First-principles data

compound, functional, remark, result
"Ru (0001) [P63/mmc] on NiGe (001) [Pnma], coincidence cell 2", r²SCAN+rVV10, -, W_sep 3.34 J m-2; closest atomic contact across the interface 2.34 Å; contact potential 0.612 eV
Ga (010)/HfO2 (110) (polar orthorhombic hafnia type), r²SCAN+rVV10, this method failed a lab check: a work of adhesion's change between two substrates, W_sep 1.09 J m-2; work of adhesion (capped at twice the metal surface energy) 1.09 J m-2